We ran r2SCAN+rVV10 on Tl3ZnCl5 (No. 140) and found that its energy separation ΔE to the next valence band is 0.00 eV.
When Pd2PtAu8 (No. 12) is calculated with DFT-r2SCAN, the stiffness coefficient c11 is 222 GPa, the stiffness coefficient c12 is 154 GPa, the stiffness coefficient c13 is 132 GPa, the stiffness coefficient c22 is 197 GPa, the stiffness coefficient c23 is 153 GPa and the stiffness coefficient c33 is 225 GPa.
We ran DFT-r2SCAN on a (001) slab of CmAs (No. 225) (5.8 Å thick) and found that its D(E) averaged from about 0.2 eV below to about 0.2 eV above EF is 0.082 states/eV per atom, its electron spin polarization in an energy window around EF is 87.12 % and its largest atomic spin magnetic moment is 6.593 μB.
When Na5Nd4Ge4O16F (No. 82) is calculated with DFT-r2SCAN, the energy separation ΔE to the next valence band is 0.00 eV.